Computed values

| formula | theory | remark | threshold voltage shift [V] | change in thickness on adding the layer [Å] | ΔE per cation vs. crystalline oxide [eV] |
|---|---|---|---|---|---|
| amorphous-SiO$_2$/mostly crystalline HfO$_2$ interface with an oxide layer of Li at a dose of 10.9×10¹⁴ cations per cm² | DFT (r2SCAN) | a learned potential made the glass; this method failed its lab check | -1.073 | 1.398 | -0.625 |
| amorphous SiO$_2$/largely crystalline HfO$_2$ with an oxide layer whose cations are 50% Nb and 50% Zr | DFT (r2SCAN) | a learned potential made the glass | -0.132 | 2.991 | 0.198 |